Computed values

At the GGA-PBEsol level, PdPt3Ge2Si2 (Pm) shows a cell volume of 123.8 Å³ and a number of formula units Z of 1.
According to r²SCAN, TiW2Au (P4/nmm, #129) has a unit-cell volume of 129.0 Å³, a number of atoms in the cell of 8 and a volume per atom of 16.13 Å³.
According to LDA, GeBi2SeTe3 (Imm2, #44) has a volume of the unit cell (Z = 2) of 429.3 Å³.
At the SevenNet-0 (machine-learned potential) level, Ba2Ca2Cd2AsPBi2 (Cm, #8) shows a unit-cell volume (20 atoms) of 637.4 Å³.
At the r2SCAN+U+rVV10 level, Co2CrBr6 (Pnnm) shows a unit cell volume (18 atoms) of 446.0 Å³ and a volume per atom of 24.78 Å³.
At the HSE level, Hf2WN3 (Immm, #71) shows a volume of the conventional unit cell of 132.3 Å³, a number of atoms in the cell of 12 and a volume per atom of 11.03 Å³.
At the GGA-PBEsol level, Ba2Pd4Zn3Ga (P-4m2, #115) shows a unit cell volume of 203.9 Å³ and a number of atoms in the cell of 10.
At the r2SCAN+rVV10 level, Co5Pt4Ni (Pmmm, #47) shows a unit cell volume (10 atoms) of 127.2 Å³.
According to r2SCAN+rVV10, C22H12S4 (P-1, #2) (remark: doubtful: the cell isn't fully relaxed) has a unit cell volume of 813.7 Å³, a number of formula units Z of 2 and a volume per atom of 10.71 Å³.
At the GAM level, PbSnO3 (I4/mcm, #140) shows a unit cell volume of 285.5 Å³ and a number of formula units Z of 4.
According to r2SCAN+U, SrNiF4 (Cmc21, #36) has a cell volume (24 atoms) of 321.8 Å³.
According to r²SCAN, Na2FeInO4 (P2/m, #10) has a cell volume (8 atoms) of 91.92 Å³ and a volume per atom of 11.49 Å³.
At the PBE+U level, RbCo2O3 (R-3m, #166) shows a cell volume V (hexagonal axes) of 558.4 Å³ and a number of atoms in the cell of 36.
According to r2SCAN+rVV10, Y4Ta20Bi4Sb7O4 (P2/m, #10) has a cell volume V (39 atoms) of 759.3 Å³ and a volume per atom of 19.47 Å³.
At the LDA+SOC level, InCl (Cmcm, #63) shows a unit cell volume (Z = 4) of 207.2 Å³ and a volume per atom of 25.90 Å³.
At the r²SCAN level, tetragonal Mn2Sb shows a unit cell volume of 113.6 Å³ and a number of atoms in the cell of 6.
At the PET-MAD-S 1.6 (machine-learned potential) level, Sc3BN4 (I4/mmm, #139) shows a unit-cell volume of 168.0 Å³ and a number of atoms in the cell of 16.
At the r²SCAN level, K3LaO3 (Imma, #74) shows a cell volume V (Z = 4) of 619.1 Å³.
According to r²SCAN, In2Ga2Sn (C2/m, #12) has a unit cell volume (20 atoms) of 483.2 Å³ and a volume per atom of 24.16 Å³.
At the r2SCAN+SOC level, Hf2ZrLiN (P4/mmm, #123) shows a conventional cell volume (5 atoms) of 87.17 Å³.
At the PET-MAD-S 1.6 (machine-learned potential) level, NbPdGa (I4mm, #107) shows a unit-cell volume (6 atoms) of 93.01 Å³ and a volume per atom of 15.50 Å³.
According to PBE+D3(BJ), HfSnTe4 (P-3m1, #164) has a unit cell volume (Z = 1) of 181.0 Å³.
According to rev-vdW-DF2, TeOS (P21/m, #11) (remark: doubtful: it relaxed to a cell whose proportions differ from the given one's by over 8%) has a unit cell volume (6 atoms) of 109.3 Å³ and a volume per atom of 18.21 Å³.
At the OFR2 level, ScNi4Li (F-43m, #216) shows a cell volume V (24 atoms) of 298.5 Å³.